{"formula": "ErScO2Se", "sg": "P2_1/m, no. 11", "xc": "r²SCAN", "remark": "4f levels left out", "energy above the convex hull [meV per atom]": 0.0, "density [g/cm3]": 6.40}
{"formula": "C10H5ClO3", "sg": "P-1, no. 2", "xc": "r2SCAN+rVV10", "energy above the convex hull [meV per atom]": 315, "cohesion energy [eV per atom]": 5.41, "density [g/cm3]": 1.72}
{"formula": "C13H12S2", "sg": "P2_12_12, no. 18", "xc": "r2SCAN+rVV10", "energy above the convex hull [meV per atom]": 150, "cohesion energy [eV per atom]": 4.97, "density [g/cm3]": 1.45}
{"formula": "NaBa3Pu2O9", "sg": "P1, no. 1", "xc": "r2SCAN+U", "energy above the convex hull [meV per atom]": 41, "density [g/cm3]": 7.31}
{"formula": "Fe5O(PO4)3", "sg": "P21/m", "xc": "r2SCAN+U", "energy above the convex hull [meV per atom]": 51, "density [g/cm3]": 3.74}
{"formula": "SrAmTiO4", "sg": "I4mm, no. 107", "xc": "r2SCAN+U", "energy above the convex hull [meV per atom]": 9, "density [g/cm3]": 7.77, "formation enthalpy with spin-orbit coupling [eV per atom]": -3.286}
{"formula": "La3CI5", "sg": "P-1, no. 2", "xc": "r2SCAN+rVV10", "energy above the convex hull [meV per atom]": 2, "cohesion energy [eV per atom]": 4.60, "density [g/cm3]": 5.22, "formation enthalpy with spin-orbit coupling [eV per atom]": -1.518}
{"formula": "AgFe3(SO4)2(OH)6", "sg": "R-3m, no. 166", "xc": "r2SCAN+U", "energy above the convex hull [meV per atom]": 0.0, "density [g/cm3]": 3.67, "expt.": "density = 3.65 g/cm³ (argentojarosite, specific gravity of mineral)"}
{"formula": "CuZnPdO4", "sg": "Imma, no. 74", "xc": "r²SCAN", "energy above the convex hull [meV per atom]": 1, "cohesion energy [eV per atom]": 3.89, "density [g/cm3]": 6.52}
{"formula": "Ce2NpO6", "sg": "P-3m1, no. 164", "xc": "r²SCAN", "energy above the convex hull [meV per atom]": 0.0, "cohesion energy [eV per atom]": 6.97, "density [g/cm3]": 8.48, "formation enthalpy with spin-orbit coupling [eV per atom]": -3.716}
{"formula": "SrAg2F11", "sg": "I4/mcm, no. 140", "xc": "r²SCAN", "energy above the convex hull [meV per atom]": 37, "cohesion energy [eV per atom]": 2.81, "density [g/cm3]": 3.93}
{"formula": "Rb2BaP4O12", "sg": "I-4, no. 82", "xc": "r²SCAN", "energy above the convex hull [meV per atom]": 0.0, "cohesion energy [eV per atom]": 5.28, "density [g/cm3]": 3.26}